DFT results

## LaPd7As2 (space group I4/mmm)
PBEsol results
lowest optical phonon at the zone centre (negative if imaginary): 59.26 cm⁻¹

## C₁₄H₁₀N₂ (space group P2₁/c, monoclinic), at 1 gigapascals
rVV10 results
lowest optical phonon at the zone centre (negative if imaginary): 61.01 cm⁻¹

## ditungsten nitride (W₂N) (space group P6₃/mmc, hexagonal), (0001) biaxial strain, ε = -0.8%
HSE06 results
lowest optical phonon at the zone centre (negative if imaginary): 54.72 cm⁻¹

## Cs₃KLi₂P₂ (space group Pm, monoclinic), +1.12% shear, axes [001] and [010]
PBEsol results
lowest optical phonon at the zone centre (negative if imaginary): 39.76 cm⁻¹

## Ag₂P₂Zr (space group P3̄m1, trigonal)
LDA results
lowest optical phonon at the zone centre (negative if imaginary): 101.7 cm⁻¹

## NiAs-type chromium(II) sulfide (space group P6₃/mmc, hexagonal), at the lattice parameters of NbS
HSE06 results
remark: doubtful
lowest optical phonon at the zone centre (negative if imaginary): -698.6 cm⁻¹

## BeZnTe2 (space group P3m1)
PET-OMAD-S+D3(BJ) (machine-learned potential) results
lowest optical phonon at the zone centre (negative if imaginary): 51.97 cm⁻¹

## Co₄FeNi₃ (space group Im3̄m, cubic)
SevenNet-l3i5 (machine-learned potential) results
lowest optical phonon at the zone centre (negative if imaginary): -133.8 cm⁻¹

## RuPt5 (space group Cmmm)
PET-OMat-S (machine-learned potential) results
lowest optical phonon at the zone centre (negative if imaginary): 92.27 cm⁻¹

## RhCo3Zn4 (space group P4/mmm), on the lattice of RhPt3Zn4
PBEsol results
lowest optical phonon at the zone centre (negative if imaginary): -35.39 cm⁻¹

## SnH3Cl (space group Cmc21), at 4 GPa
HSE06+D3 results
lowest optical phonon at the zone centre (negative if imaginary): 37.66 cm⁻¹

## Ga₂LaSc (space group P4/mmm, tetragonal), +1% [001] uniaxial strain, lateral dimensions fixed
HISS results
lowest optical phonon at the zone centre (negative if imaginary): 84.54 cm⁻¹

## FeCu2Al4 (space group I4/mmm)
HSE06 results
lowest optical phonon at the zone centre (negative if imaginary): 123.0 cm⁻¹

## magnesium boron nitride (Mg₃BN₃) (space group P4/mmm, tetragonal)
PET-MAD-S 1.6 (machine-learned potential) results
lowest optical phonon at the zone centre (negative if imaginary): 157.4 cm⁻¹
mean lattice thermal conductivity at 300 K: 17.86 W/(m K)
lattice thermal conductivity across the c axis at 300 K: 20.50 W/(m K)
lattice thermal conductivity along the c axis at 300 K: 12.57 W/(m K)
mean lattice thermal conductivity at 300 K with a single isotope of each element: 18.60 W/(m K)

## PtS₂Te₂Zr (space group P3m1, trigonal)
r2SCAN+rVV10 results
lowest optical phonon at the zone centre (negative if imaginary): 21.37 cm⁻¹

## CaTi2Ga4 (space group I4/mmm)
PET-OMAD-S (machine-learned potential) results
lowest optical phonon at the zone centre (negative if imaginary): 106.8 cm⁻¹